DFT results

[PBEsol] monoclinic vanadium tungsten cobalt germanide V3WCo4Ge4 (Pm): conventional cell volume = 151.0 Å³, number of formula units Z = 1, volume per atom = 12.58 Å³
[r²SCAN] oP10-iron tetraboride: conventional cell volume (Z = 2) = 71.17 Å³
[PBE0] pyrochlore lanthanum hafnate (Fd-3m): conventional cell volume = 1248 Å³, number of atoms in the cell = 88, volume per atom = 14.18 Å³
[PBEsol] simple cubic Bi (Pm-3m): conventional cell volume = 33.39 Å³, number of atoms in the cell = 1
[r²SCAN] hexagonal Ti2ZrAl6 intermetallic (P6/mmm): conventional cell volume = 149.8 Å³, number of formula units Z = 1
[LDA] CdHgSTe (Cm): conventional cell volume = 460.8 Å³, number of atoms in the cell = 16, volume per atom = 28.80 Å³
[SCAN+rVV10] tetragonal CuLi2PS4 (I-4): conventional cell volume = 291.1 Å³, number of formula units Z = 2, volume per atom = 18.20 Å³
[SCAN+rVV10] rhombohedral GeSbTe3 (R3m): conventional cell volume (hexagonal axes, Z = 3) = 447.4 Å³
[r²SCAN] orthorhombic strontium nickel ruthenium germanide Sr2NiRu3Ge4 (C222): conventional cell volume (20 atoms) = 378.1 Å³
[HISS] Y2CuIn (Fm-3m): conventional cell volume (16 atoms) = 390.5 Å³
[r²SCAN+rVV10] rhombohedral lead tin telluride Pb4SnTe5 (R-3m): conventional cell volume (hexagonal axes) = 1012 Å³, number of formula units Z = 3, volume per atom = 33.72 Å³
[r²SCAN+rVV10] orthorhombic cerium silver bismuth sulfide CeAgBiS4 (Imma): conventional cell volume = 727.2 Å³, number of atoms in the cell = 28
[r²SCAN] hexagonal Ca7Au3 intermetallic (P63mc): conventional cell volume (Z = 2) = 623.8 Å³
[PET-OMAD-S (machine-learned potential)] monoclinic lithium orthoniobate (P2/c): conventional cell volume = 147.7 Å³, number of formula units Z = 2
[r²SCAN+D3] tetragonal europium iridium silicide EuIr2Si2 (I4/mmm): conventional cell volume (Z = 2) = 168.1 Å³
[BEEF-vdW] InGa3AsSb3 (Amm2): conventional cell volume (16 atoms) = 488.8 Å³
[r²SCAN+rVV10] monoclinic zirconium vanadium telluride ZrVTe4 (C2/m): conventional cell volume (Z = 2) = 341.5 Å³, volume per atom = 28.46 Å³
[r²SCAN] BaScGe (I4/mmm): conventional cell volume (12 atoms) = 365.8 Å³
[r²SCAN] rhombohedral lanthanum cobaltite (remark: doubtful): conventional cell volume (hexagonal axes) = 342.3 Å³, number of atoms in the cell = 30
[PBEsol] monoclinic AuAsTe4 (P2/m): conventional cell volume (6 atoms) = 156.5 Å³, volume per atom = 26.09 Å³
[PBEsol] Al3PSb2 (I-4m2): conventional cell volume (12 atoms) = 312.8 Å³, volume per atom = 26.07 Å³
[SevenNet-0 (machine-learned potential)] trigonal cesium rhodium selenide CsRhSe2 (P-3m1): conventional cell volume (Z = 1) = 108.6 Å³
[r²SCAN] triclinic Er2(C2O4)(HPO3)2·4H2O (P-1): conventional cell volume (Z = 1) = 303.6 Å³
[r²SCAN] monoclinic Zn4HgSeTe4 (Cm): conventional cell volume = 570.5 Å³, number of atoms in the cell = 20
[r²SCAN] cubic mercury iridium sulfide HgIr2S4 (Fd-3m): conventional cell volume = 1075 Å³, number of formula units Z = 8, volume per atom = 19.19 Å³
[r²SCAN] orthorhombic Tc6RuRh intermetallic (Amm2): conventional cell volume = 224.0 Å³, number of atoms in the cell = 16
[PBEsol] monoclinic NaK3Cs2H4Cl2 (C2): conventional cell volume = 707.5 Å³, number of atoms in the cell = 24, volume per atom = 29.48 Å³
[HSE06] tetragonal TaLi5Zn4 intermetallic (P4/mmm): conventional cell volume = 157.4 Å³, number of atoms in the cell = 10
[PET-OMAD-S (machine-learned potential)] orthorhombic Zn3MgS2Se2 (Amm2): conventional cell volume = 345.4 Å³, number of formula units Z = 2
[r²SCAN] trigonal InMg2SbTe2 (P3m1): conventional cell volume = 206.8 Å³, number of atoms in the cell = 6
[r²SCAN] Li3BN2 (P21/c): conventional cell volume = 222.5 Å³, number of formula units Z = 4, volume per atom = 9.270 Å³
[HSE06+D3] hexagonal CaHg2Cd2O5HCl (P63mc): conventional cell volume (Z = 2) = 386.6 Å³